Calculated properties

Calculations on the (110) surface of Y3Rh2Ag in P4/mmm (9.6 Å film) with r²SCAN yield a γ_surf of 1.2 J/m².